Computed values

r²SCAN run on BaSrCu4 [Immm] finished: field gradient Vzz (Ba) = -6.60 ×10²¹ V/m², field gradient's asymmetry (Ba) = 0.12, quadrupole coupling size (Ba) = 37.7 MHz, highest NQR line (Ba) = 18.9 MHz, field gradient Vzz (Sr) = -3.61 ×10²¹ V/m², field gradient's asymmetry (Sr) = 0.11
r²SCAN run on Ba2PdGa4Ge3 [P-4m2] finished: field gradient Vzz (Ba) = -3.99 ×10²¹ V/m², field gradient's asymmetry (Ba) = 0.36, quadrupole coupling size (Ba) = 22.8 MHz, highest NQR line (Ba) = 11.6 MHz, field gradient Vzz (Pd) = -3.70 ×10²¹ V/m², field gradient's asymmetry (Pd) = 0.00
r²SCAN run on RaGaAtO6 [P312] finished: field gradient Vzz (Ra) = -29.6 ×10²¹ V/m², field gradient's asymmetry (Ra) = 0.00, field gradient Vzz (Ga) = 0.79 ×10²¹ V/m², field gradient's asymmetry (Ga) = 0.00, quadrupole coupling size (Ga) = 3.25 MHz, highest NQR line (Ga) = 1.63 MHz
r²SCAN run on Y3Cu2Au4 [C2/m] finished: field gradient Vzz (Cu) = 7.43 ×10²¹ V/m², field gradient's asymmetry (Cu) = 0.06, quadrupole coupling size (Cu) = 39.5 MHz, highest NQR line (Cu) = 19.8 MHz
r²SCAN run on Mg6ZnBi [Amm2] finished: field gradient Vzz (Zn) = -3.21 ×10²¹ V/m², field gradient's asymmetry (Zn) = 0.71, quadrupole coupling size (Zn) = 9.47 MHz, highest NQR line (Zn) = 2.63 MHz, field gradient Vzz (Bi) = -15.5 ×10²¹ V/m², field gradient's asymmetry (Bi) = 0.96
r²SCAN run on LiAc2TcO6 [P2_1/c] finished: field gradient Vzz (Li) = 0.073 ×10²¹ V/m², field gradient's asymmetry (Li) = 0.83, quadrupole coupling size (Li) = 0.071 MHz, highest NQR line (Li) = 0.039 MHz, field gradient Vzz (Ac) = -14.5 ×10²¹ V/m², field gradient's asymmetry (Ac) = 0.35
r²SCAN run on Ca2SbO2Se2 [C2/m] finished: field gradient Vzz (Se) = -23.5 ×10²¹ V/m², field gradient's asymmetry (Se) = 0.47
r²SCAN run on Co2Te3 [R-3c] finished: field gradient Vzz (Co) = 2.26 ×10²¹ V/m², field gradient's asymmetry (Co) = 0.00, quadrupole coupling size (Co) = 23.0 MHz, highest NQR line (Co) = 4.93 MHz, field gradient Vzz (Te) = -17.5 ×10²¹ V/m², field gradient's asymmetry (Te) = 0.80
r²SCAN run on MgPdGa2 [Cmcm] finished: field gradient Vzz (Mg) = 1.93 ×10²¹ V/m², field gradient's asymmetry (Mg) = 0.94, quadrupole coupling size (Mg) = 9.30 MHz, highest NQR line (Mg) = 2.48 MHz, field gradient Vzz (Pd) = 3.14 ×10²¹ V/m², field gradient's asymmetry (Pd) = 0.09
r²SCAN+U run on Ba2MnTeO6 [Fm-3m] finished: field gradient Vzz (Ba) = -0.025 ×10²¹ V/m², quadrupole coupling size (Ba) = 0.140 MHz, highest NQR line (Ba) = 0.070 MHz, field gradient's asymmetry (Mn) = 0.00
r²SCAN run on Ba3Ta6Si4O26 [P-62m] finished: field gradient Vzz (Ba) = -1.92 ×10²¹ V/m², field gradient's asymmetry (Ba) = 0.37, quadrupole coupling size (Ba) = 11.0 MHz, highest NQR line (Ba) = 5.60 MHz, field gradient Vzz (Ta) = -16.7 ×10²¹ V/m², field gradient's asymmetry (Ta) = 0.04
r²SCAN run on Y5SiSe4 [I4/m] finished: field gradient Vzz (Si) = 1.45 ×10²¹ V/m², field gradient's asymmetry (Si) = 0.00, field gradient Vzz (Se) = 1.95 ×10²¹ V/m², field gradient's asymmetry (Se) = 0.44
r²SCAN run on La4Ni5Cu2 [P2/m] finished: field gradient Vzz (Cu) = 7.07 ×10²¹ V/m², field gradient's asymmetry (Cu) = 0.91, quadrupole coupling size (Cu) = 37.6 MHz, highest NQR line (Cu) = 21.3 MHz
r²SCAN run on Sc3AsO7 [C222_1] finished: field gradient Vzz (As) = 8.34 ×10²¹ V/m², field gradient's asymmetry (As) = 0.03, quadrupole coupling size (As) = 62.7 MHz, highest NQR line (As) = 31.4 MHz
r²SCAN run on Sc2Ti4Ga3N3 [C2/c] finished: field gradient Vzz (Sc) = 2.01 ×10²¹ V/m², field gradient's asymmetry (Sc) = 0.17, quadrupole coupling size (Sc) = 10.7 MHz, highest NQR line (Sc) = 2.28 MHz
r²SCAN run on Hf4CoGe [P4/mcc] finished: field gradient Vzz (Hf) = 12.2 ×10²¹ V/m², field gradient's asymmetry (Hf) = 0.13, quadrupole coupling size (Hf) = 996 MHz, highest NQR line (Hf) = 213 MHz, field gradient Vzz (Co) = -1.47 ×10²¹ V/m², field gradient's asymmetry (Co) = 0.00
r²SCAN+rVV10 run on BaCaPdZn [R3m] finished: field gradient Vzz (Ba) = -6.45 ×10²¹ V/m², field gradient's asymmetry (Ba) = 0.00, quadrupole coupling size (Ba) = 36.8 MHz, highest NQR line (Ba) = 18.4 MHz, field gradient Vzz (Ca) = 0.52 ×10²¹ V/m², field gradient's asymmetry (Ca) = 0.00
r²SCAN run on NiSbP [P2_1/c] finished: field gradient Vzz (Ni) = -0.76 ×10²¹ V/m², field gradient's asymmetry (Ni) = 0.76, quadrupole coupling size (Ni) = 2.96 MHz, highest NQR line (Ni) = 1.62 MHz, field gradient Vzz (Sb) = 7.41 ×10²¹ V/m², field gradient's asymmetry (Sb) = 0.65
r²SCAN run on CsTlRuF6 [Imm2] finished: field gradient Vzz (Tl) = -7.33 ×10²¹ V/m², field gradient's asymmetry (Tl) = 0.82, field gradient Vzz (Ru) = 21.5 ×10²¹ V/m², field gradient's asymmetry (Ru) = 0.09, quadrupole coupling size (Ru) = 239 MHz, highest NQR line (Ru) = 71.6 MHz
r²SCAN run on Sc5Rh4In [P4/mmm] finished: field gradient Vzz (In) = -5.52 ×10²¹ V/m², field gradient's asymmetry (In) = 0.00, quadrupole coupling size (In) = 103 MHz, highest NQR line (In) = 17.2 MHz
r²SCAN+rVV10 run on CuHgSBr [Pmma] finished: field gradient Vzz (Cu) = 6.45 ×10²¹ V/m², field gradient's asymmetry (Cu) = 0.32, quadrupole coupling size (Cu) = 34.3 MHz, highest NQR line (Cu) = 17.4 MHz, field gradient Vzz (S) = -8.73 ×10²¹ V/m², field gradient's asymmetry (S) = 0.41
r²SCAN run on Sc6FeBi2 [P-62m] finished: field gradient Vzz (Fe) = 2.47 ×10²¹ V/m², field gradient's asymmetry (Fe) = 0.00, field gradient Vzz (Bi) = 0.11 ×10²¹ V/m², field gradient's asymmetry (Bi) = 0.00, quadrupole coupling size (Bi) = 1.10 MHz, highest NQR line (Bi) = 0.183 MHz
r²SCAN run on Sc2Ni21B6 [Fm-3m] finished: field gradient Vzz (Sc) = 0.00 ×10²¹ V/m², field gradient Vzz (B) = 0.22 ×10²¹ V/m², field gradient's asymmetry (B) = 0.00, quadrupole coupling size (B) = 0.219 MHz, highest NQR line (B) = 0.109 MHz
r²SCAN+rVV10 run on Ag2HgSnTeS3 [Cm] finished: field gradient Vzz (Ag) = 6.57 ×10²¹ V/m², field gradient's asymmetry (Ag) = 0.70, field gradient Vzz (Sn) = -0.97 ×10²¹ V/m², field gradient Vzz (Te) = -46.2 ×10²¹ V/m², field gradient's asymmetry (Te) = 0.71
r²SCAN+rVV10 run on Fr2HF [I4_1/amd] finished: field gradient Vzz (Fr) = 0.49 ×10²¹ V/m², field gradient's asymmetry (Fr) = 0.19, field gradient Vzz (H) = -0.017 ×10²¹ V/m², field gradient's asymmetry (H) = 0.00, quadrupole coupling size (H) = 0.0012 MHz, highest NQR line (H) = 0.0009 MHz
r²SCAN+rVV10 run on RbBa4P3O [I4/mcm] finished: field gradient Vzz (Rb) = 5.37 ×10²¹ V/m², field gradient's asymmetry (Rb) = 0.00, quadrupole coupling size (Rb) = 17.3 MHz, highest NQR line (Rb) = 8.67 MHz, field gradient Vzz (Ba) = -6.82 ×10²¹ V/m², field gradient's asymmetry (Ba) = 0.98
r²SCAN run on La2Pt8As [Amm2] finished: field gradient Vzz (La) = 6.00 ×10²¹ V/m², field gradient's asymmetry (La) = 0.85, quadrupole coupling size (La) = 29.9 MHz, highest NQR line (La) = 5.91 MHz, field gradient Vzz (As) = 5.97 ×10²¹ V/m², field gradient's asymmetry (As) = 0.07
r²SCAN+rVV10 run on Sr3BiAs [Pmmn] finished: field gradient Vzz (Bi) = -23.8 ×10²¹ V/m², field gradient's asymmetry (Bi) = 0.25, quadrupole coupling size (Bi) = 243 MHz, highest NQR line (Bi) = 40.3 MHz, field gradient Vzz (As) = -2.23 ×10²¹ V/m², field gradient's asymmetry (As) = 0.96
r²SCAN run on Y3PdIn2Al3 [P-62m] finished: field gradient Vzz (In) = -13.9 ×10²¹ V/m², field gradient's asymmetry (In) = 0.00, quadrupole coupling size (In) = 259 MHz, highest NQR line (In) = 43.1 MHz, field gradient Vzz (Al) = -1.44 ×10²¹ V/m², field gradient's asymmetry (Al) = 0.35
r²SCAN run on SrCa2MgF8 [P2/m] finished: field gradient Vzz (Sr) = 2.11 ×10²¹ V/m², field gradient's asymmetry (Sr) = 0.72, quadrupole coupling size (Sr) = 15.6 MHz, highest NQR line (Sr) = 2.48 MHz, field gradient Vzz (Ca) = 1.36 ×10²¹ V/m², field gradient's asymmetry (Ca) = 0.37
r²SCAN run on YHf3Rh4 [R-3m] finished: field gradient Vzz (Y) = -2.17 ×10²¹ V/m², field gradient's asymmetry (Y) = 0.00
r²SCAN+rVV10 run on C8H8Cl4N4Pt [Cmce] finished: field gradient Vzz (Cl) = 29.2 ×10²¹ V/m², field gradient's asymmetry (Cl) = 0.05, quadrupole coupling size (Cl) = 57.7 MHz, highest NQR line (Cl) = 28.9 MHz